Calculated properties

At the DFT-PBEsol level, Sr4Te3 (R-3m) shows a cell volume (hexagonal axes, Z = 3) of 830.0 Å³ and a volume per atom of 39.52 Å³.